Computed values

| Crystal | Space group | Method | Result |
|---|---|---|---|
| monoclinic YHO2 | - | MACE-MPA-0 (machine-learned potential) | volume of the conventional unit cell 90.86 Å³; number of formula units Z 2 |
| monoclinic Zn3Te2Se | Cc | r2SCAN+rVV10 | volume of the conventional unit cell 626.9 Å³; number of formula units Z 4 |
| Bi2ScAlO6 | I4/m | GGA-PBEsol | volume of the conventional unit cell (20 atoms) 234.5 Å³ |
| PbAl2O4 | P6322 | r²SCAN | volume of the conventional unit cell (14 atoms) 197.9 Å³ |
| cubic MgS2 | Pa-3 | r²SCAN | volume of the conventional unit cell 226.5 Å³; number of formula units Z 4 |
| SrNi2H6 | P6/mmm | r²SCAN | volume of the conventional unit cell 78.84 Å³; number of atoms in the cell 9 |
| orthorhombic Ir2MgS6 | Cmmm | r²SCAN | volume of the conventional unit cell 674.7 Å³; number of atoms in the cell 36 |
| cubic CoFeVGe | F-43m | GGA-PBEsol | volume of the conventional unit cell (16 atoms) 182.8 Å³ |
| tetragonal Cu2ScLaO2Te2 | P4mm | GGA-PBEsol | volume of the conventional unit cell 144.5 Å³; number of formula units Z 1 |
| hexagonal SnZrYC | P63mc | TPSS | volume of the conventional unit cell (Z = 2) 158.8 Å³ |
| tetragonal InIrRh2B | P4/mmm | r²SCAN | volume of the conventional unit cell 69.85 Å³; number of formula units Z 1; volume per atom 13.97 Å³ |
| tetragonal Ni2CoSi6 | I4/mmm | PET-OMat-S (machine-learned potential) | volume of the conventional unit cell (Z = 2) 234.8 Å³ |
| hexagonal Ti2B2C | P63/mmc | GGA-PBEsol | volume of the conventional unit cell 90.00 Å³; number of formula units Z 2 |
| cubic ordered Zr0.75Ti0.25C | Pm-3m | GGA-PBE | volume of the conventional unit cell 99.40 Å³; number of atoms in the cell 8 |
| tetragonal NiCoBaSb2 | I-4m2 | SevenNet-0 (machine-learned potential) | volume of the conventional unit cell 236.7 Å³; number of atoms in the cell 10 |
| orthorhombic PdV7Nb | Imm2 | r²SCAN | volume of the conventional unit cell 251.0 Å³; number of formula units Z 2; volume per atom 13.95 Å³ |